Computed values

[r2SCAN+rVV10] GeSe on InSe: binding energy between the layers = 16.00 meV/Å², vdW gap width = 3.336 Å, interfacial dipole = 0.017 eV
[r2SCAN+rVV10] WSe2 on ZrSe3: binding energy between the layers = 17.2 meV/Å², vdW gap width = 3.53 Å, interfacial dipole = 0.00274 eV
[r2SCAN+rVV10] WSTe on PtSTe: binding energy between the layers = 16.26 meV/Å², vdW gap width = 3.997 Å, interfacial dipole = -0.115 eV
[r2SCAN+rVV10] ZrSSe/WTeS heterobilayer: binding energy between the layers = 15.70 meV/Å², vdW gap width = 3.364 Å, interfacial dipole = 0.043 eV
[r2SCAN+rVV10] GeS on SnS2: binding energy between the layers = 15.2 meV/Å², vdW gap width = 3.30 Å, interfacial dipole = -0.0751 eV
[r2SCAN+rVV10] hafnium disulfide/BiClTe heterobilayer: binding energy between the layers = 12.40 meV/Å², vdW gap width = 3.506 Å, interfacial dipole = 0.076 eV
[r2SCAN+rVV10] hafnium diselenide/PtTeSe heterobilayer: binding energy between the layers = 14.33 meV/Å², vdW gap width = 3.382 Å, interfacial dipole = -0.025 eV
[r2SCAN+rVV10] WSeTe/PtTeSe heterobilayer (remark: unreliable, as it has next to no gap): binding energy between the layers = 16.71 meV/Å², vdW gap width = 3.659 Å, interfacial dipole = -0.309 eV
[r2SCAN+rVV10] molybdenum disulfide/PtSTe heterobilayer: binding energy between the layers = 16.4 meV/Å², vdW gap width = 3.63 Å, interfacial dipole = 0.171 eV
[r2SCAN+rVV10] palladium disulfide/tin selenide heterobilayer: binding energy between the layers = 19.9 meV/Å², vdW gap width = 3.12 Å, interfacial dipole = 0.126 eV
[r2SCAN+rVV10] BiOBr on MoO3: binding energy between the layers = 8.02 meV/Å², vdW gap width = 3.01 Å, interfacial dipole = 0.00816 eV
[r2SCAN+rVV10] WSTe/platinum disulfide heterobilayer (remark: unreliable, as it has next to no gap): binding energy between the layers = 16.7 meV/Å², vdW gap width = 3.62 Å, interfacial dipole = -0.227 eV
[r2SCAN+rVV10] hafnium nitride bromide/molybdenum disulfide heterobilayer: binding energy between the layers = 15.77 meV/Å², vdW gap width = 3.478 Å, interfacial dipole = -0.086 eV
[r2SCAN+rVV10] PbFI/tungsten disulfide heterobilayer: binding energy between the layers = 13.04 meV/Å², vdW gap width = 3.599 Å, interfacial dipole = -0.096 eV
[r2SCAN+rVV10] WSeTe/molybdenum diselenide heterobilayer: binding energy between the layers = 17.8 meV/Å², vdW gap width = 3.73 Å, interfacial dipole = -0.123 eV
[r2SCAN+rVV10] MoTeSe/zirconium disulfide heterobilayer: binding energy between the layers = 15.82 meV/Å², vdW gap width = 3.36 Å, interfacial dipole = -0.113 eV
[r2SCAN+rVV10] tin diselenide/zirconium triselenide heterobilayer: binding energy between the layers = 14.25 meV/Å², vdW gap width = 3.527 Å, interfacial dipole = 0.069 eV
[r2SCAN+rVV10] tungsten disulfide/bismuth selenide heterobilayer: binding energy between the layers = 15.4 meV/Å², vdW gap width = 3.37 Å, interfacial dipole = -0.0409 eV
[r2SCAN+rVV10] GaS on In2Se3-tet: binding energy between the layers = 12.0 meV/Å², vdW gap width = 3.48 Å, interfacial dipole = -0.0360 eV
[r2SCAN+rVV10] lead iodide/MoSeTe heterobilayer: binding energy between the layers = 11.7 meV/Å², vdW gap width = 3.87 Å, interfacial dipole = -0.0218 eV
[r2SCAN+rVV10] gallium germanium telluride/tin monosulfide heterobilayer: binding energy between the layers = 16.3 meV/Å², vdW gap width = 3.58 Å
[r2SCAN+rVV10] titanium nitride bromide/PtTeS heterobilayer: binding energy between the layers = 12.2 meV/Å², vdW gap width = 3.37 Å, interfacial dipole = -0.115 eV
[r2SCAN+rVV10] GaGeTe on GaSe: binding energy between the layers = 12.2 meV/Å², vdW gap width = 3.73 Å, interfacial dipole = 0.0137 eV
[r2SCAN+rVV10] CaI2 on Mo0.5W0.5Te2: binding energy between the layers = 11.2 meV/Å², vdW gap width = 3.88 Å, interfacial dipole = -0.0791 eV
[r2SCAN+rVV10] tin monosulfide/MoSSe heterobilayer: binding energy between the layers = 19.38 meV/Å², vdW gap width = 3.411 Å, interfacial dipole = -0.06 eV
[r2SCAN+rVV10] MoSeS on Mo0.75W0.25Se2: binding energy between the layers = 17.4 meV/Å², vdW gap width = 3.46 Å, interfacial dipole = 0.00387 eV